Within PBEsol, Ga4NAs2Sb [I-4, No. 82] is found to have a C44 of 54.39 GPa, a Poisson's ratio (Voigt–Reuss–Hill average) of 0.273, an estimated Vickers hardness (empirical correlation) of 6.362 GPa, a vL (polycrystal) of 4.856 km s⁻¹, a transverse acoustic velocity vT in polycrystalline form of 2.712 km s⁻¹ and a ΘD (elastic) of 328.7 K. Within r2SCAN, PdAg2CaF6 [C2/m, No. 12] is found to have a m* of holes at 3° from the c-axis of 2.8 m0 and a m* of holes at 3° from the normal to (100) of 21 m0. Within r²SCAN+rVV10, a neutral O vacancy (next to 3 Pt) in a sheet of MnPt3O8 (36-atom cell) (remark: not the ground state) is found to have an ionization potential (IP) of 7.5 eV. Within r2SCAN, SrK2P4O12 [I-4, No. 82] (remark: signs depend on the cell's orientation) is found to have an EO coefficient r41 of 0.85 pm/V, an EO coefficient r63 of 0.61 pm/V, an EO coefficient r51 of -0.22 pm/V and an EO coefficient r13 of 0.11 pm/V. Within r²SCAN + SOC, Ag6Te2Se [C2/m, No. 12] (remark: The undoped crystal's own electrons and holes change the coefficient by 10 μV/K or more up to 10¹⁹ per cm³ at 300 K, up to 10²⁰ at 600 K and up to 10²⁰ at 900 K, and the second set's often at heavier doping and lower temperature too. Those values, of which some even have their sign reversed, hang on the gap, and on giving electrons and holes the same relaxation time. r2SCAN usually makes a gap too narrow. HSE06 gives these bands a gap of 0.07 eV) is found to have an intrinsic electrical conductivity in the most conductive direction divided by the relaxation time at room temperature of 0.58 ×10¹⁸ per Ω m s, an intrinsic electrical conductivity in the most conductive direction divided by the relaxation time at 600 K of 2.4 ×10¹⁸ per Ω m s, an intrinsic electrical conductivity in the most conductive direction divided by the relaxation time at 900 K of 4.9 ×10¹⁸ per Ω m s, a second-highest principal conductivity over scattering time at room temperature without doping of 0.37 ×10¹⁸ per Ω m s, a second-highest principal conductivity over scattering time at 600 K without doping of 1.9 ×10¹⁸ per Ω m s and a second-highest principal conductivity over scattering time at 900 K without doping of 4.1 ×10¹⁸ per Ω m s. Within r2SCAN, Mg2Ba [Fd-3m, No. 227] is found to have a position of the reflectivity dip of 490 nm and a minimum reflectance of the dip of 45 %. CoMnW [Imma, No. 74] was studied in r2SCAN, where its largest sphere-integrated spin magnetic moment equals 2.64 μB, its mean spin-splitting energy over the uppermost 1 eV of the occupied bands equals 0.123 eV, its average spin splitting in the lowest 1 eV of unoccupied states equals 0.15 eV and its ΔE (lowest non-altermagnetic order minus lowest altermagnetic order) equals 130 meV per magnetic atom. Al11S16 [P-4m2] was studied in r2SCAN, where its ΔHf equals -1.2 eV per atom. Pd2IrMg3 [P4/mmm, No. 123] was studied in r2SCAN, where its first-neighbor distance r(Mg–Ir) equals 2.67 Å and its first-neighbor distance r(Mg–Pd) equals 2.71 Å. Within PBEsol, GaInMg6Sr [P4mm, No. 99] is found to have a bulk modulus B0 of 39 GPa. Within r2SCAN, Zn6CuSr [P4/mmm, No. 123] is found to have an interband part of Im ε(ω) at a photon energy of 0.5 eV of 82, an interband part of Im ε(ω) at a photon energy of 0.75 eV of 58, an interband part of Im ε(ω) at a photon energy of 1 eV of 46, an interband part of Im ε(ω) at a photon energy of 1.25 eV of 40, an interband part of Im ε(ω) at a photon energy of 1.5 eV of 28 and an interband part of Im ε(ω) at a photon energy of 2 eV of 10. Within r2SCAN, the Sn2InAg3 (010) surface [Cmcm, No. 63] (slab thickness = 8.5 Å) is found to have a density of states within about 0.2 eV of the Fermi energy of 0.393 states/eV per atom. Ga2IrLa6 [Amm2, No. 38] was studied in r2SCAN, where its DOS at the Fermi level equals 0.75 per eV per atom. Within r2SCAN, Ca2MgZnN [P4/mmm] is found to have an unsigned quadrupole coupling constant (QCC) of Mg of 23.7 MHz, a highest nuclear quadrupole resonance frequency of magnesium of 7.10 MHz, a principal component of the electric field gradient at the nitrogen site of 3.17 ×10²¹ V/m², an unsigned quadrupole coupling constant (QCC) of N of 1.57 MHz and a highest nuclear quadrupole resonance frequency of nitrogen of 1.21 MHz. Ga10PdSr3O20 [C2/m, No. 12] was studied in r2SCAN, where its hole–LO-phonon Fröhlich coupling αh equals 10.2 and its average longitudinal optical (LO) phonon energy equals 43 meV. BeCs4As2 [R-3m, No. 166] was studied in PBEsol, where its lowest zone-center optical phonon frequency (negative if imaginary) equals 30.80 cm⁻¹.